compound & space group & method & calculated change in the Kohn–Sham gap on adopting the α-NaFeO$_2$ structure type [eV] & ΔV/V$_0$ (original phase → α-NaFeO$_2$ type) [%] \\
\hline
HgGeSb$_2$ & I$\bar{4}$2d, #122 & the relaxation of a second structure type (r2SCAN) & 0.00 & -19.5 \\